DFT results

## Pt3Te2 (space group R32)
PBEsol with spin–orbit coupling results
electron-phonon interaction constant λ_el-ph: 0.25
relative contribution of the three lowest phonon branches to λ: 34 %
superconducting critical temperature T_c: 0.00 K
anisotropic superconducting transition temperature: 0.00 K
electronic specific heat coefficient γ including electron-phonon enhancement: 4.9 mJ/(K² mol of formula units)
density of states at the Fermi level for both spins: 0.33 per eV per atom

## SrAuAl6 (space group P4/mmm)
PBEsol with spin–orbit coupling results
electron-phonon interaction constant λ_el-ph: 0.25
relative contribution of the three lowest phonon branches to λ: 23 %
superconducting critical temperature T_c: 0.00 K
anisotropic superconducting transition temperature: 0.00 K
electronic specific heat coefficient γ including electron-phonon enhancement: 5.5 mJ/(K² mol of formula units)
density of states at the Fermi level for both spins: 0.23 per eV per atom

## BaZnGa6 (space group P4/mmm)
r²SCAN results
electron-phonon interaction constant λ_el-ph: 0.47
relative contribution of the three lowest phonon branches to λ: 24 %
superconducting critical temperature T_c: 0.60 K
anisotropic superconducting transition temperature: 0.63 K
McMillan superconducting critical temperature: 0.71 K
Allen-Dynes superconducting critical temperature: 0.73 K

## Ti3Mn2Pt (space group P4/mmm)
PBEsol with spin–orbit coupling results
electron-phonon interaction constant λ_el-ph: 0.29
relative contribution of the three lowest phonon branches to λ: 17 %
superconducting critical temperature T_c: 0.00 K
anisotropic superconducting transition temperature: 0.00 K
electronic specific heat coefficient γ including electron-phonon enhancement: 8.4 mJ/(K² mol of formula units)
density of states at the Fermi level for both spins: 0.46 per eV per atom

## AlTi3N2 (space group P6_3/mmc)
r²SCAN results
electron-phonon interaction constant λ_el-ph: 0.52
relative contribution of the three lowest phonon branches to λ: 9 %
superconducting critical temperature T_c: 3.4 K
anisotropic superconducting transition temperature: 4.1 K
McMillan superconducting critical temperature: 3.9 K
Allen-Dynes superconducting critical temperature: 4.0 K